DFT results

| formula | symmetry | theory | remark | result |
|---|---|---|---|---|
| monoclinic As₄Si₂Sr₃ | C2/c | r²SCAN + spin-orbit coupling | The undoped crystal's own electrons and holes change the coefficient by 10 μV/K or more up to 10¹⁸ per cm³ at 900 K, and the second set's often at heavier doping and lower temperature too. Those values hang on the gap, and on giving electrons and holes the same relaxation time. r2SCAN usually makes a gap too narrow. HSE06 gives these bands a gap of 1.47 eV | 600 K intrinsic carrier concentration 8.1e+14 cm⁻³; 900 K intrinsic carrier concentration 9.3e+16 cm⁻³ |
| HfTi2Pt4Sb4 | I-42m | r²SCAN + spin-orbit coupling | The undoped crystal's own electrons and holes change the coefficient by 10 μV/K or more up to 10¹⁹ per cm³ at 900 K, and the second set's often at heavier doping and lower temperature too. Those values hang on the gap, and on giving electrons and holes the same relaxation time. HSE06 gives these bands a gap of 1.36 eV | 600 K intrinsic carrier concentration 2.7e+16 cm⁻³; 900 K intrinsic carrier concentration 1.3e+18 cm⁻³ |
| Ga2Te5 | Cmc21 | HSE06 + spin-orbit coupling | - | 600 K intrinsic carrier concentration 2.3e+15 cm⁻³; 900 K intrinsic carrier concentration 1.8e+17 cm⁻³ |
| monoclinic As₄HfPd₄Zr₂ | Pm | r²SCAN + spin-orbit coupling | The undoped crystal's own electrons and holes change the coefficient by 10 μV/K or more up to 10²⁰ per cm³ at 300 K, up to 10²¹ at 600 K and up to 10²¹ at 900 K, and the second set's often at heavier doping and lower temperature too. Those values, of which some even have their sign reversed, hang on the overlap, and on giving electrons and holes the same relaxation time. r2SCAN can close a real gap. HSE06 gives these bands no gap | 300 K intrinsic carrier concentration 2.3e+20 cm⁻³; 600 K intrinsic carrier concentration 2.9e+20 cm⁻³; 900 K intrinsic carrier concentration 4.1e+20 cm⁻³ |